Calculated properties

When Co2 Fe1 Mn3 Ni6 (No. 25) (+1% biaxial strain in the (001) plane) is calculated with r2SCAN meta-GGA (remark: doubtful: it relaxed to a cell whose proportions differ from the given one's by over 8%), the density of states within about 0.4 eV of the Fermi level is 0.578 states/eV per atom, the spin polarisation near the Fermi level is -49.39 %, the largest spin moment on one atom is 3.656 μB, the energy relative to the unstrained cell is 2.357 meV/atom and the mean in-plane stress, positive in tension is 3.153 GPa.
We ran N12 on Al1 Cu1 Hf1 Ir1 (No. 44) and found that its density of states within about 0.4 eV of the Fermi level is 0.581 states/eV per atom.
When a neutral nitrogen-site vacancy (V_N) (next to 3 Nb and 3 Ti) in C1 N4 Nb3 Ti2 (No. 187) (40-atom cell) is calculated with r2SCAN meta-GGA, the density of states within about 0.4 eV of the Fermi level is 0.419 states/eV per atom.
We ran MS0 on Ru5Pt2Si2Ge2 (P3m1) (at 20 GPa) and found that its density of states within about 0.4 eV of the Fermi level is 0.507 states/eV per atom.
We ran WC on Ca1 Cu2 Ge4 La1 (No. 38) and found that its density of states within about 0.4 eV of the Fermi level is 0.330 states/eV per atom.
We ran PBEsol+SOC on Pb substituting for Ni in γ′-Ni3Al (Pm-3m) (4.17% Pb) and found that its density of states within about 0.4 eV of the Fermi level is 0.949 states/eV per atom, its net spin moment of the cell is 0.942 μB, its largest spin moment on one atom is 0.074 μB and its largest orbital moment on one atom, in size is 0.006 μB.
When Al4 Ru2 Sc3 Ti3 (No. 139) (+4.5% shear strain between [100] and [001]) is calculated with r2SCAN meta-GGA, the density of states within about 0.4 eV of the Fermi level is 0.717 states/eV per atom, the energy relative to the unstrained cell is 8.797 meV/atom and the shear stress is 3.807 GPa.
When Zr2Si (dizirconium silicide) (No. 140) is calculated with mBEEF, the density of states within about 0.4 eV of the Fermi level is 0.528 states/eV per atom.